Calculations on PtGeTe [P213] with r²SCAN yield a unit cell volume of 249.6 Å³ and a number of formula units Z of 4.

Calculations on NaBiTe2 [I41/amd] with r2SCAN+rVV10 yield a unit cell volume of 508.3 Å³ and a number of atoms in the cell of 16.

Calculations on MoTiLaCaO6 [#7] with r²SCAN yield a unit cell volume of 243.4 Å³, a number of atoms in the cell of 20 and a volume per atom of 12.17 Å³.

Calculations on SnInAg2 [#123] with PBE yield a unit cell volume (Z = 1) of 87.06 Å³.